Calculated properties

Calculations on Ba2Au4BiSb3 (#115) with r²SCAN+rVV10 yield a reflectance (450 nm) of 49 %, a reflectance (550 nm) of 50 %, a reflectance (633 nm) of 49 % and a reflectance (650 nm) of 49 %.
Calculations on NiB (#141) with r²SCAN yield a reflectance (450 nm) of 50 %, a reflectance (550 nm) of 53 %, a reflectance (633 nm) of 53 % and a reflectance (650 nm) of 53 %.